Within r²SCAN+rVV10 with HSE06 band edges, Sb on Ge's site in PdGeSeS2 (C2/m) is found to have a full width at half maximum of the emission band at 300 K for hole capture at charge 0 of 0.33 eV.